Calculated properties

| Compound | Symmetry | Method | Ideal switching field [MV/cm] |
|---|---|---|---|
| Bi12WMo3Te2O36 | P1 | a switching path (energies and Berry phases in r2SCAN) | 7.2 |